Simulation summary

Q: What does r2SCAN meta-GGA give for TiFeCo2 in P4/mmm, No. 123?
A: The unscreened Drude ħω_p is 4.16 eV, the smallest principal value of unscreened ħω_p is 3.88 eV, the energy of the lowest plasmon mode is 15.97 eV, the solar absorptance αs (opaque) is 45 %, the visible light transmittance of a 10 nm film is 15 % and the width of the energy range where the principal components of Re ε differ in sign is 0.00 eV.